DFT-r2SCAN predicts that PtYCa₂O₆ (P2₁/c, No. 14) has an average partial charge on calcium by Bader partitioning of 1.60 e, an average partial charge on yttrium by Bader partitioning of 2.19 e, an average partial charge on platinum by Bader partitioning of 1.83 e and an average partial charge on oxygen by Bader partitioning of -1.20 e.
r2SCAN+U+rVV10 predicts that AuCoCs₂I₆ (Fmmm, No. 69) has an average partial charge on cesium by Bader partitioning of 0.84 e, an average partial charge on cobalt by Bader partitioning of 0.79 e, an average partial charge on gold by Bader partitioning of 0.13 e and an average partial charge on iodine by Bader partitioning of -0.43 e.
r2SCAN+rVV10 gives SnPuK₂S₄ (P2/m, No. 10) an average partial charge on potassium by Bader partitioning of 0.80 e, an average partial charge on plutonium by Bader partitioning of 1.91 e, an average partial charge on tin by Bader partitioning of 1.16 e and an average partial charge on sulfur by Bader partitioning of -1.17 e.
DFT-r2SCAN predicts that Ta₂SrLiO₆F (Imma, No. 74) has an average partial charge on lithium by Bader partitioning of 0.94 e, an average partial charge on strontium by Bader partitioning of 1.68 e, an average partial charge on tantalum by Bader partitioning of 3.07 e, an average partial charge on oxygen by Bader partitioning of -1.31 e and an average partial charge on fluorine by Bader partitioning of -0.88 e.
r2SCAN+rVV10 gives C₁₁H₉ClN₂ (P1̄, No. 2) an average partial charge on carbon by Bader partitioning of 0.18 e, an average partial charge on hydrogen by Bader partitioning of 0.11 e, an average partial charge on nitrogen by Bader partitioning of -1.33 e and an average partial charge on chlorine by Bader partitioning of -0.27 e.
r2SCAN+rVV10 gives C10H18CuN6S2 (P-1) an average partial charge on copper by Bader partitioning of 0.85 e, an average partial charge on carbon by Bader partitioning of 0.46 e, an average partial charge on nitrogen by Bader partitioning of -0.96 e, an average partial charge on hydrogen by Bader partitioning of 0.05 e and an average partial charge on sulfur by Bader partitioning of -0.28 e.
r2SCAN+rVV10 predicts that C21H21ClSn (R3) has an average partial charge on tin by Bader partitioning of 1.64 e, an average partial charge on carbon by Bader partitioning of -0.10 e, an average partial charge on hydrogen by Bader partitioning of 0.05 e and an average partial charge on chlorine by Bader partitioning of -0.68 e.
DFT-r2SCAN predicts that ScCuAl2 (Cmcm) has an average partial charge on scandium by Bader partitioning of 1.47 e, an average partial charge on copper by Bader partitioning of -2.66 e and an average partial charge on aluminum by Bader partitioning of 0.59 e.
r2SCAN+rVV10 predicts that Cu₂SiTe₃ (Fdd2, No. 43) has an average partial charge on copper by Bader partitioning of 0.20 e, an average partial charge on silicon by Bader partitioning of 0.72 e and an average partial charge on tellurium by Bader partitioning of -0.37 e.
r2SCAN+rVV10 predicts that FeLa₄Cl₅ (C2/m, No. 12) has an average partial charge on lanthanum by Bader partitioning of 1.45 e, an average partial charge on iron by Bader partitioning of -1.75 e and an average partial charge on chlorine by Bader partitioning of -0.81 e.
DFT-r2SCAN predicts that MoSrO₄ (Cmcm, No. 63) has an average partial charge on strontium by Bader partitioning of 1.69 e, an average partial charge on molybdenum by Bader partitioning of 2.69 e and an average partial charge on oxygen by Bader partitioning of -1.10 e.
r2SCAN+rVV10 gives BaSnCl6 (Cc) an average partial charge on barium by Bader partitioning of 1.66 e, an average partial charge on tin by Bader partitioning of 2.13 e and an average partial charge on chlorine by Bader partitioning of -0.63 e.
DFT-r2SCAN predicts that CsCdS₃C₃N₃ (P2₁/c, No. 14) has an average partial charge on cesium by Bader partitioning of 0.89 e, an average partial charge on cadmium by Bader partitioning of 1.22 e, an average partial charge on carbon by Bader partitioning of 0.55 e, an average partial charge on nitrogen by Bader partitioning of -1.41 e and an average partial charge on sulfur by Bader partitioning of 0.16 e.
DFT-r2SCAN gives SnYb₂ (P6₃/mmc, No. 194) an average partial charge on ytterbium by Bader partitioning of 1.10 e and an average partial charge on tin by Bader partitioning of -2.20 e.
DFT-r2SCAN predicts that NbFe (Pm-3m) has an average partial charge on niobium by Bader partitioning of 0.77 e and an average partial charge on iron by Bader partitioning of -0.77 e.
DFT-r2SCAN gives Rh₄Sc₅Si₆ (Immm, No. 71) an average partial charge on scandium by Bader partitioning of 1.59 e, an average partial charge on rhodium by Bader partitioning of -1.32 e and an average partial charge on silicon by Bader partitioning of -0.44 e.